First-principles data

Ca4TlN in Cmcm | r²SCAN+rVV10 | maximum local moment m_max: 0.08 μ_B | magnetization: 0.02 T | magnitude of the spin polarisation of the Fermi-level density of states: 42 % | lowest energy among non-FM spin configurations, referenced to FM: 57 meV per magnetic atom